We ran r2SCAN+D4 on perovskite KMgF3 (Pm-3m) and found that its unit cell volume (5 atoms) is 62.75 Å³. When In4P3Bi (P-43m) is calculated with revTPSS, the unit cell volume (Z = 1) is 229.5 Å³. When orthorhombic Cd2ZnSe3 (No. 44) is calculated with HSE06, the unit cell volume (12 atoms) is 322.9 Å³. We ran r2SCAN+rVV10 on monoclinic ZnIn2Br4 (No. 4) and found that its unit cell volume (Z = 2) is 441.6 Å³. We ran RPBE on Fe2PtNi (Pmmm) and found that its unit cell volume is 52.50 Å³ and its number of atoms in the cell is 4. We ran SevenNet-l3i5 (machine-learned potential) on trigonal Na2SrMnP2O8 (No. 164) and found that its unit cell volume (14 atoms) is 177.1 Å³ and its volume per atom is 12.65 Å³. When fluorite-type PtGa2 (Fm-3m) is calculated with GGA-PBEsol, the unit cell volume is 208.5 Å³ and the number of formula units Z is 4. When monoclinic C10H20Cl2N2O2Si2 (No. 14) is calculated with r2SCAN+rVV10, the unit cell volume (Z = 2) is 732.6 Å³ and the volume per atom is 9.640 Å³.